## SrIrCoO6 in P312
r2SCAN results
bulk modulus: 108 GPa

## CdBi2O6 in P-31m
PBEsol results
bulk modulus: 102 GPa